LiV2O4 (P2/m) was studied in MACE-MPA-0 (machine-learned potential), where its volume of the conventional unit cell equals 77.49 Å³ and its number of atoms in the cell equals 7.

Within vdW-DF2, Pd2ZrGa (Fm-3m) is found to have a conventional cell volume (16 atoms) of 293.0 Å³.

Ag4SO (P-43m) was studied in DFT-PBEsol, where its conventional cell volume equals 125.0 Å³ and its number of formula units Z equals 1.

Within r2SCAN+U, PuTiO5 (C2/m) is found to have a volume of the conventional unit cell (14 atoms) of 180.3 Å³.

Within DFT-PBEsol, MnGa4 (Im-3m) (remark: not the ground state) is found to have a cell volume (Z = 2) of 167.4 Å³ and a volume per atom of 16.74 Å³.

K3RbBeAs2 (R3m) was studied in DFT (r2SCAN), where its unit cell volume (hexagonal axes) equals 743.1 Å³ and its number of atoms in the cell equals 21.

Within rev-vdW-DF2, H4Hg2N2BrCl (Pmm2) is found to have a cell volume V of 160.0 Å³ and a number of formula units Z of 1.

InAl2BN4 (P-42m) was studied in CHGNet 0.3.0 (machine-learned potential), where its cell volume (Z = 1) equals 83.93 Å³.

Within hybrid DFT (HSE06), NiSnF6 (R-3) is found to have a volume of the conventional unit cell (hexagonal axes) of 335.5 Å³ and a number of atoms in the cell of 24.

KLiGeF6 (F-43m) was studied in DFT (r2SCAN), where its conventional cell volume equals 467.6 Å³ and its number of atoms in the cell equals 36.

LuWN3 (P212121) was studied in r2SCAN+rVV10, where its unit cell volume equals 231.8 Å³ and its number of formula units Z equals 4.

Within DFT-PBEsol, VSn2 (P6422) is found to have a unit cell volume of 171.4 Å³ and a number of atoms in the cell of 9.

Within DFT-PBEsol, stannite-type Cu2ZnSnS4 is found to have a unit-cell volume of 310.5 Å³ and a number of atoms in the cell of 16.

Within DFT (r2SCAN), Mg2HgTe3 (Cc) is found to have a volume of the conventional unit cell of 821.8 Å³ and a number of atoms in the cell of 24.

Ag2MnInSe4 (I-4) was studied in r2SCAN+rVV10, where its cell volume V equals 416.8 Å³ and its number of atoms in the cell equals 16.

Within DFT-PBEsol, Cu2HgGeS4 (P1) is found to have a unit cell volume of 317.5 Å³, a number of formula units Z of 2 and a volume per atom of 19.85 Å³.

Within PET-OMAD-S (machine-learned potential), Sc4BP2 (I4/mmm) is found to have a conventional cell volume of 253.7 Å³, a number of formula units Z of 2 and a volume per atom of 18.12 Å³.

Cs2SnF6 (P-3m1) was studied in DFT (r2SCAN), where its volume of the conventional unit cell (9 atoms) equals 173.2 Å³.

AgCu3Ga2 (P3m1) was studied in SCAN, where its cell volume V equals 82.38 Å³ and its number of atoms in the cell equals 6.

Within GAM, Na2H4InO4F (P4/nmm) is found to have a volume of the unit cell of 314.1 Å³ and a number of formula units Z of 2.

Hg3Zn3Se4S2 (P-4m2) was studied in r2SCAN+rVV10, where its cell volume (12 atoms) equals 292.1 Å³.

Within DFT (LDA), thiospinel ZnCr2S4 is found to have a cell volume (56 atoms) of 921.2 Å³.

Within r2SCAN+rVV10, Na3Np2SbTe6 (C2/m) is found to have a conventional cell volume (Z = 2) of 775.2 Å³ and a volume per atom of 32.30 Å³.

Ca2As3PN8 (P1) was studied in DFT (r2SCAN), where its volume of the unit cell equals 185.8 Å³ and its number of atoms in the cell equals 14.

ordered Ga0.25Al0.75N (R3m) was studied in DFT (r2SCAN), where its conventional cell volume (hexagonal axes) equals 256.0 Å³ and its number of atoms in the cell equals 24.

TaRu2 (P-6m2) was studied in PET-OMAD-S (machine-learned potential), where its volume of the conventional unit cell equals 88.40 Å³ and its number of formula units Z equals 2.

cubic HfO2 was studied in MS2, where its unit-cell volume (Z = 4) equals 126.9 Å³.

anatase (TiO2) was studied in DFT-PBEsol, where its unit cell volume (Z = 4) equals 136.2 Å³.

HfTiAs2 (P63mc) was studied in DFT (r2SCAN), where its unit cell volume equals 148.4 Å³ and its number of formula units Z equals 2.

Within DFT (r2SCAN), TmCo2Si2 (I4/mmm) is found to have a unit cell volume (10 atoms) of 140.5 Å³.

CsCrF4 (C2/c) was studied in r2SCAN+U, where its volume of the unit cell equals 461.5 Å³ and its number of atoms in the cell equals 24.

TiRu5Si4 (P4/mmm) was studied in DFT-PBEsol, where its volume of the unit cell equals 126.6 Å³ and its number of atoms in the cell equals 10.